According to PBEsol, Ti2RuC (space group P6_3/mmc) has a unit cell volume (Z = 2) of 98.41 Å³.
According to PBE, CdZnS2 (space group Ima2) has a unit cell volume of 733.1 Å³, a number of formula units Z of 8 and a volume per atom of 22.91 Å³.
According to rigid-ion Morse (force field), SnSi2O6 (space group C2/c) has a unit-cell volume (Z = 4) of 440.2 Å³.
At the HSE06 level, NaAgS (space group P4/nmm) shows a unit-cell volume (6 atoms) of 119.9 Å³.
According to r2SCAN, ScPt2In (space group Fm-3m) has a volume of the unit cell of 280.6 Å³, a number of formula units Z of 4 and a volume per atom of 17.54 Å³.
According to PBE, CrFe2CoNi8 (space group P4/mmm) has a volume of the unit cell of 132.8 Å³, a number of atoms in the cell of 12 and a volume per atom of 11.07 Å³.
According to PET-OMat-S (machine-learned potential), LiCd2Ti6C3 (space group Cm) has a unit cell volume (24 atoms) of 360.9 Å³.
At the r2SCAN level, PdAuNiSn (space group P3m1) shows a volume of the unit cell of 72.36 Å³ and a number of formula units Z of 1.
At the r2SCAN+U level, MgNi2(BO3)2 (space group Pnnm) shows a conventional cell volume of 201.1 Å³ and a number of formula units Z of 2.
At the r2SCAN level, NaLi4H5 (space group R-3m) shows a volume of the unit cell (hexagonal axes) of 275.4 Å³ and a number of formula units Z of 3.
At the r2SCAN+U+rVV10 level, Cs5CrCl8 (space group Cmmm) shows a cell volume of 1207 Å³ and a number of atoms in the cell of 28.
According to r2SCAN, Sr2Cu4Ga3Sn (space group P-4m2) has a cell volume V of 195.2 Å³ and a number of atoms in the cell of 10.
According to r2SCAN, TlGa3Al4I16 (space group P1) has a cell volume V of 1074 Å³ and a number of formula units Z of 1.
At the r2SCAN level, Ba12SrO6(O2)7 (space group R-3) shows a unit-cell volume (hexagonal axes) of 1837 Å³ and a number of formula units Z of 3.
According to vdW-DF3-opt2, Nb3W (space group Pm-3n) has a cell volume of 140.2 Å³ and a number of formula units Z of 2.
At the WC level, YSc2InN4 (space group P2/m) shows a cell volume V (8 atoms) of 99.46 Å³.
According to PBE+D3(BJ), Nb2SSeTe2 (space group P3m1) has a unit cell volume of 136.7 Å³, a number of formula units Z of 1 and a volume per atom of 22.79 Å³.
According to PBEsol, AgAuPb8 (space group C222) has a volume of the unit cell (20 atoms) of 563.8 Å³ and a volume per atom of 28.19 Å³.
At the r2SCAN level, Ba2Nb2O5 (space group Cmmm) shows a cell volume of 552.2 Å³ and a number of atoms in the cell of 36.
According to N12, YMgAl4 (space group F-43m) has a cell volume (24 atoms) of 458.7 Å³.
According to LAK, AlC (space group P63/mmc) has a unit cell volume (Z = 2) of 45.65 Å³.
At the PBEsol level, Nb5Mo (space group P4/mmm) shows a cell volume (6 atoms) of 102.3 Å³.
According to mBEEF, ZrTiB (space group Cm) has a volume of the conventional unit cell (Z = 4) of 178.5 Å³ and a volume per atom of 14.87 Å³.
At the PET-OMAD-S (machine-learned potential) level, YSc2In2N5 (space group R3m) shows a cell volume V (hexagonal axes, Z = 3) of 369.6 Å³.
According to PBEsol, Zr3Nb2MoO (space group Fd-3m) has a unit cell volume (Z = 16) of 1903 Å³.
According to PET-MAD-S 1.6 (machine-learned potential), marcasite-type OsAs2 has a conventional cell volume of 103.4 Å³ and a number of formula units Z of 2.
According to PBEsol, tolovkite (IrSbS) (space group P213) has a volume of the unit cell (12 atoms) of 218.8 Å³.
At the PBEsol level, WCr2 (space group Fmmm) shows a unit cell volume of 153.1 Å³, a number of atoms in the cell of 12 and a volume per atom of 12.75 Å³.
At the r2SCAN level, Be3ZnS3Te (space group R3m) shows a volume of the unit cell (hexagonal axes, Z = 3) of 423.0 Å³.
According to Stillinger-Weber (force field), HgZn7Se4S4 (space group Pm) has a conventional cell volume of 352.9 Å³ and a number of formula units Z of 1.
At the HSE06 level, zinc sulfide (ZnS) (space group P6_3/mmc) shows a unit cell volume (4 atoms) of 80.60 Å³.
According to PET-OMAD-S (machine-learned potential), Mg2Ag3In (space group P-3m1) has a unit cell volume (Z = 1) of 108.5 Å³.